Computed values

## Hf$_2$S$_4$Br$_3$Cl in P1, No. 1
DFT-LDA results
remark: doubtful: it includes the strain energy of another functional's geometry
formation energy referenced to the P-1 phases of HfS$_2$Br$_2$ and HfS$_2$Cl$_2$: 1.866 meV/atom